[DFT-r2SCAN] ScPtZn2 (Pmmn): first-neighbor distance r(Pt–Zn) = 2.65 Å, first-neighbor distance r(Sc–Zn) = 2.73 Å
[r2SCAN-L] Ga (gallium) (Pa-3, No. 205) (remark: doubtful): density of states within about 0.2 eV of the Fermi energy = 0.374 states/eV per atom
[TASK] Zn2CdMgTe4 (I-4, No. 82): calculated direct–fundamental bandgap difference (TASK) = 0.00 eV
[PBEsol + spin-orbit coupling] La5Sb3Br (P63/mcm): plasma energy ħω_p = 2.3 eV, root-mean-square Fermi velocity = 0.33 ×10⁶ m/s, ω_log = 11 meV, coupling-weighted RMS phonon energy = 12 meV, product λ⟨ω²⟩ of electron-phonon coupling strength and mean-square phonon energy = 39 meV², phonon energy at which the cumulative electron-phonon coupling λ(ω) reaches half its total = 12 meV
[DFT-r2SCAN] Y2RhAuC (P4/mmm): second-order elastic constant C11 = 212 GPa, second-order elastic constant C12 = 51.0 GPa, second-order elastic constant C13 = 61.6 GPa, second-order elastic constant C33 = 380 GPa, second-order elastic constant C44 = 36.9 GPa, second-order elastic constant C66 = 46.2 GPa
[DFT-r2SCAN] BeNiCeSi2 (I-4m2, No. 119): convex hull distance ΔE_hull = 18 meV/atom, atomization energy per atom = 5.02 eV atom⁻¹, ρ = 5.75 g cm⁻³
[DFT-PBEsol] PdNb3 (Cmmm, No. 65), (0 1 0) face: surface energy per unit area = 2.37 J m-2
[DFT-r2SCAN] triclinic copper tungstate: convex hull distance ΔE_hull = 4 meV/atom, atomization energy per atom = 5.67 eV atom⁻¹, ρ = 7.74 g cm⁻³, E_form (SOC) = -1.786 eV atom⁻¹ [expt.: density 7.5 g/cm³ (298 K), formation enthalpy -1105 kJ/mol (298 K)]
[r2SCAN + spin-orbit coupling] Pt3PdRh2 (P4/mmm, No. 123): magneto-crystalline anisotropy energy density K_MCA = 3.84 MJ/m³
[r2SCAN+rVV10 shifted to the HSE06 gap] C12H11N3OS (P-1): long-wavelength index of refraction = 1.91, ε_inf = 3.63, index of refraction at 589 nm = 2.00, birefringence in the long-wavelength limit = 0.540, Δn(589 nm) = 0.699, V-number = 10
[DFT-r2SCAN] Pu3CaRb4O8 (R-3m, No. 166): local magnetic moment on Pu = 4.14 μB
[DFT-r2SCAN] ZrGa6Al (Cmmm): heat of formation = -0.13 eV atom⁻¹
[rev-vdW-DF2] Zn3CdSe2STe (Cm, No. 8): calculated energy band gap = 0.62 eV
[r2SCAN+rVV10] SnTeSe4 (C2/m, No. 12), temperature: 600 K: median phonon group velocity (heat-carrying modes, κ_max direction) = 1.8 km/s, τ_median of heat carriers along the axis of largest κ = 6.7 ps
[HSE06+D3] C4Cl3CoO4Si (R3, No. 146): calculated smallest valence-to-conduction band gap at the same k-point = 5.433 eV
[DFT-HSE06] BiAs3Se6 (P2_1/m, No. 11), (0 1 0) face, d_slab = 7.7 Å: conduction band minimum below the vacuum level = 4.49 eV
[DFT-PBEsol] Sn6PdBa2 (P-3m1, No. 164): resistivity of a square wire of width 8 nm at 300 K, including spin-orbit coupling = 53.1 uOhm cm
[DFT-r2SCAN] CrS2H (Pnma, No. 62): volume magnetization μ0M = 0.58 T
[DFT-HSE06] 4H-silicon carbide (P6_3mc, No. 186), defect pair of a substitutional O impurity at the C site and a substitutional N impurity at the C site: pairing energy (energy released on pairing) for (N_C–O_C)^{•••} from N_C^{•} + O_C^{••} = -0.87 eV, pairing energy (energy released on pairing) for (N_C–O_C)^{••} from N_C^{•} + O_C^{•} = -0.40 eV, pairing energy (energy released on pairing) for (N_C–O_C)^{•} from N_C^{•} + O_C^{×} = 0.21 eV, pairing energy (energy released on pairing) for (N_C–O_C)′ from N_C^{•} + O_C^{×} + 2 e⁻ = 0.74 eV
[r2SCAN+U] Cu2Mn3VP6O24 (P1, No. 1): volume magnetization μ0M = 0.16 T
[DFT-r2SCAN] Mg3Pd2Ga7 (C2/c): first-neighbor distance r(Pd–Ga) = 2.52 Å, first-neighbor distance r(Mg–Pd) = 2.71 Å
[PET-OMat-S (machine-learned potential)] AlNb2Sc (P4/mmm, No. 123): incompressibility = 116 GPa
[DFT-r2SCAN] AuRhCa2 (P4/mmm, No. 123): calculated energy band gap = 0.00 eV
[DFT-r2SCAN] AlZn3Sr2 (Fmmm, No. 69): (ρλ)_max (worst transport axis) = 25.5 ×10⁻¹⁶ Ω m²